Calculated properties

Compound & Theory & Remark & Result \\
\hline
Cu₉In₄ alloyed with Sb at 6 of 16 In positions & r²SCAN & it fails the test of stability & relative volume of formation -9.90 %; formation enthalpy ΔHf 0.0577 eV/atom; E_hull (compound itself excluded from the hull) 0.12 eV/atom \\
doubly substituted Au₅Sn (Au → Pt at 6 of 20 Au sites, Sn → Zn at 1 of 4 Sn sites) & r²SCAN & it fails the test of stability & relative volume of formation -3.43 %; formation enthalpy ΔHf -0.1005 eV/atom; E_hull (compound itself excluded from the hull) 0.1345 eV/atom \\
Cu₆Sn₅ & r²SCAN & - & relative volume of formation -5.93 %; formation enthalpy ΔHf -40.8 kJ/mol; E_hull (compound itself excluded from the hull) 9.1 kJ/mol \\
PdAl₂ alloyed with Zn at 3 of 7 Pd positions & r²SCAN & - & relative volume of formation 10.6 %; formation enthalpy ΔHf -0.393 eV/atom; E_hull (compound itself excluded from the hull) -0.0059 eV/atom \\
Au3In with Ni on 9 of 18 Au sites and Sb on 2 of 6 In sites & r²SCAN & it fails the test of stability & relative volume of formation -10.96 %; formation enthalpy ΔHf -0.0575 eV/atom; E_hull (compound itself excluded from the hull) 0.0789 eV/atom \\
Ni₃Ga₇ alloyed with Sn at 6 of 14 Ga positions & r²SCAN & it fails the test of stability & relative volume of formation -11.6 %; formation enthalpy ΔHf -0.174 eV/atom; E_hull (compound itself excluded from the hull) 0.13 eV/atom \\
Ag₉In₄ alloyed with Au at 11 of 36 Ag positions & r²SCAN & - & relative volume of formation -6.11 %; formation enthalpy ΔHf -0.124 eV/atom; E_hull (compound itself excluded from the hull) 0.024 eV/atom \\
doubly substituted Ag₃Sn (Ag → Pd at 9 of 18 Ag sites, Sn → Bi at 1 of 6 Sn sites) & r²SCAN & it fails the test of stability & relative volume of formation -9.37 %; formation enthalpy ΔHf -0.283 eV/atom; E_hull (compound itself excluded from the hull) 0.055 eV/atom \\
doubly substituted CuGa₂ (Cu → Fe at 1 of 7 Cu sites, Ga → Sb at 1 of 14 Ga sites) & r²SCAN & it fails the test of stability & relative volume of formation -8.92 %; formation enthalpy ΔHf -0.0464 eV/atom; E_hull (compound itself excluded from the hull) 0.057 eV/atom \\
doubly substituted Cu₃Al (Cu → Ni at 2 of 18 Cu sites, Al → Pb at 1 of 6 Al sites) & r²SCAN & it fails the test of stability & relative volume of formation -5.48 %; formation enthalpy ΔHf -0.1382 eV/atom; E_hull (compound itself excluded from the hull) 0.0755 eV/atom \\
FeSb₂ & r²SCAN & - & relative volume of formation -16.2 %; formation enthalpy ΔHf 23.13 kJ/mol; E_hull (compound itself excluded from the hull) 23.1 kJ/mol; Young's modulus E 145 GPa; B0 78 GPa; shear modulus (μ) 61 GPa \\
doubly substituted NiSb (Ni → Ag at 5 of 10 Ni sites, Sb → Pb at 5 of 10 Sb sites) & r²SCAN & it fails the test of stability & relative volume of formation -6.16 %; formation enthalpy ΔHf -0.0167 eV/atom; E_hull (compound itself excluded from the hull) 0.1107 eV/atom \\
Co₂Zn₁₁ & r²SCAN & - & relative volume of formation -4.39 %; formation enthalpy ΔHf -87.8 kJ/mol; E_hull (compound itself excluded from the hull) -32.0 kJ/mol; Young's modulus E 148.700 GPa; B0 115.3 GPa; shear modulus (μ) 57.8 GPa \\
doubly substituted Cu₃Sn (Cu → Au at 6 of 30 Cu sites, Sn → Zn at 2 of 10 Sn sites) & r²SCAN & - & relative volume of formation -6.87 %; formation enthalpy ΔHf -0.0290 eV/atom; E_hull (compound itself excluded from the hull) 0.046 eV/atom \\
PdZn & r²SCAN & - & relative volume of formation -5.14 %; formation enthalpy ΔHf -116.2 kJ/mol; E_hull (compound itself excluded from the hull) -46 kJ/mol \\
doubly substituted CuAl₂ (Cu → Zn at 3 of 8 Cu sites, Al → Sb at 2 of 16 Al sites) & r²SCAN & it fails the test of stability & relative volume of formation -1.27 %; formation enthalpy ΔHf -0.00584 eV/atom; E_hull (compound itself excluded from the hull) 0.13 eV/atom \\